Computed values

When Sr<sub>2</sub>Ir<sub>3</sub>InSn<sub>4</sub> intermetallic (P-4m2) is calculated with r2SCAN meta-GGA, the mean Bader atomic volume of strontium is 19.1 Å3, the mean Bader atomic volume of iridium is 28.1 Å3, the mean Bader atomic volume of indium is 22.2 Å3 and the mean Bader atomic volume of tin is 22.4 Å3.